DFT results

Compound & Space group & Method & Share of sunlight that a flat surface absorbs [%] & Plasmonic quality −ε1/ε2 at 633 nm & Reflectance at 633 nm [%] & Transmittance of daylight through a film 10 nm thick [%] & Contrast of the reflectance between polarisations at 633 nm [points] & Mean ε2 of the transitions between bands from 800 to 2500 nm \\
\hline
LuMgPdPt & F$\bar{4}$3m & r²SCAN & 25 & 1.19 & 72 & 46 & 0 & 37.3 \\